DFT results

[hybrid DFT (HSE06)] tetragonal NaCuPdF6 (P42nm): theoretical gap of one spin = 3.24 eV